DFT results

| Compound | Symmetry | Case | Functional | Remark | Result | experimental value |
|---|---|---|---|---|---|---|
| TaHfCuTe5 | C2/m | treated as non-magnetic | r2SCAN+rVV10 | - | volume 28.4 Å³ per atom | - |
| Ba2Zn2GeSn | P-6m2 | - | DFT-PBEsol | - | lowest optical phonon at the zone centre (negative if imaginary) 58.28 cm⁻¹ | - |
| C7H14Ag2N4S2 | P-1 | - | r2SCAN+rVV10 | - | elastic constant (C44) 8.2 GPa; elastic constant (C55) 11.7 GPa; elastic constant (C66) 7.4 GPa; elastic constant (C14) -4.4 GPa; elastic constant (C15) -10.2 GPa; elastic constant (C16) 3.3 GPa | - |
| C10H14MnO12 | C2/c | - | DFT-HSE06 | - | sizes of the largest moments within atomic spheres (Mn) 4.28 μB | - |
| Mo13V2 | P-1 | - | DFT-r2SCAN | - | bulk modulus 264 GPa | - |
| Ag2MgSiS4 | I-4 | - | DFT-r2SCAN | - | field gradient Vzz (Mg) -0.38 ×10²¹ V/m²; field gradient's asymmetry (Mg) 0.00; quadrupole coupling size (Mg) 1.83 MHz; highest NQR line (Mg) 0.549 MHz; field gradient Vzz (Si) -0.04 ×10²¹ V/m²; field gradient's asymmetry (Si) 0.00 | - |
| spinel ZnGa2O4 | Fd-3m | - | DFT-r2SCAN | - | bulk modulus 198 GPa | bulk modulus 233 GPa (spinel) |
| ordered Ta0.5Nb1.5Au | Amm2 | in the unit cell of TaMo3Au2 | DFT-PBEsol | - | lowest optical phonon at the zone centre (negative if imaginary) 53.24 cm⁻¹ | - |
| PdLaCa | P21/c | - | DFT-r2SCAN | - | interband ε2 (3 eV) 6.4; interband ε2 (5 eV) 5.4 | - |
| Y4AuAl3 | P4/mmm | - | DFT-r2SCAN | - | nearest neighbours (Y–Au) 3.10 Å; nearest neighbours (Y–Al) 3.11 Å | - |
| P-3m1 SnS2(0001)/P21/c Ba2Bi2O5(100) stack | - | - | r2SCAN+rVV10 | - | work of separation 0.294 J/m²; shortest distance across 3.04 Å; interface dipole 0.653 eV | - |
| Ce3Rb3GeS8 | R-3m | - | r2SCAN+rVV10 | - | plasma frequency 0.15 eV; rms Fermi velocity 0.14 ×10⁵ m/s; resistivity times mean free path 354 ×10⁻¹⁶ Ω m²; lowest plasma frequency 0.02 eV; highest plasma frequency 0.18 eV; resistivity times mean free path along best axis 239 ×10⁻¹⁶ Ω m² | - |
| YB3O6 | Ibam | Y-site Mg, optimal growth conditions for forming the defect | r2SCAN with HSE06 band edges | further charges may be stable | formation energy with Fermi level at valence band top (charge +1) 3.67 eV; formation energy with Fermi level at valence band top (charge 0) 3.16 eV; formation energy with Fermi level at valence band top (charge -1) 4.54 eV | - |
| EuZn2PN4 | I-42m | - | DFT-HSE06 | - | computed least direct gap 0.96 eV | - |
| Sr2Bi4Ti5O18 | Aea2 | - | DFT-HSE06 | - | energy of formation -2.52 eV per atom | - |
| Sn7Ti3O20 | Cmmm | free carriers (electrons) | HSE06 with spin–orbit coupling | - | highest power factor over relaxation time (300 K) 5.4 ×10¹⁰ W/(m K² s); highest power factor over relaxation time (600 K) 12 ×10¹⁰ W/(m K² s) | - |
| NbTe4 | C2/c | Nb-site Ca, on 1 of 6 sublattice sites | PET-OMat-S (machine-learned potential) | - | substitution energy -0.51 eV | - |
| CuNi2AsO6 | R3 | - | r2SCAN+U | - | electron mass (in the ab plane) 7.8 m_e; electron mass (along c) 21 m_e | - |
| KTaMoO6 | P3 | - | DFT-r2SCAN | - | volume 15.6 Å³ per atom | - |
| Pd2PtRu3Si3 | Pm | - | DFT-PBEsol | - | density of states within about 0.4 eV of the Fermi level 0.702 states/eV per atom | - |
| LaB2O4Br | P-1 | - | DFT-r2SCAN | - | hole mass (at 8° from the normal to the ac plane) 0.63 m_e; hole mass (at 2° from a) 6.3 m_e | - |
| P-62m Pd2Si(10-10) on Fm-3m TiN(100) | - | - | r2SCAN+rVV10 | - | shortest distance across 2.21 Å; contact potential 1.83 eV | - |
| ReBaLi3N3 | R-3 | - | DFT-r2SCAN | - | volume 12.8 Å³ per atom | - |
| CrMgF6 | R-3 | - | r2SCAN+U | - | bulk modulus 28 GPa | - |
| C2Br2F4 | P21/c | - | r2SCAN+rVV10 shifted to the HSE06 gap | - | refractive index at 589 nm (at 11° from c) 1.54; refractive index at 589 nm (along b) 1.58; refractive index at 589 nm (at 34° from a) 1.76 | - |
| UTl2Se2S2 | Immm | - | r2SCAN shifted to the HSE06 gap with spin–orbit coupling | - | computed onset above band gap 0.40 eV; onset of direct absorption at 10 per μm 0.88 eV; direct absorption at 589 nm 29 per μm; efficiency of an ideal solar cell 0.5 μm thick by direct absorption 8.2 % | - |
| PuYLi2O6 | R-3 | - | DFT-r2SCAN | - | energy above hull 53 meV/atom; cohesive energy 5.49 eV/atom; density 5.93 g/cm³; formation energy with spin-orbit coupling -2.806 eV/atom | - |
| InFe4BaO7 | P21 | (001) slab, O termination above Fe, O and Fe, from the bulk band edges | r2SCAN+U | - | surface ionization energy 5.05 eV | - |
| C14H12CuN4O4 | P21/c | - | r2SCAN+rVV10 | - | elastic constant (C44) 7.2 GPa; elastic constant (C55) 35.5 GPa; elastic constant (C66) 3.8 GPa; elastic constant (C15) -35.9 GPa; elastic constant (C25) 7.0 GPa; elastic constant (C35) -21.1 GPa | - |
| C12I4F6 | P21212 | - | r2SCAN+rVV10 | - | energy above hull 333 meV/atom; cohesive energy 5.07 eV/atom; density 3.23 g/cm³; formation energy with spin-orbit coupling -0.359 eV/atom | - |
| AlPt4La2Ge3 | P-4m2 | - | DFT-r2SCAN | - | width of hyperbolic range 0.00 eV; mean interband ε2 from 800 to 2500 nm 33 | - |
| PtSe2 | R-3m | - | r2SCAN+rVV10 | - | gap slope with pressure -260 meV/GPa; computed gap slope with log volume 7.24 eV; computed least direct gap slope with log volume 3.35 eV; hydrostatic bulk modulus 27.9 GPa | - |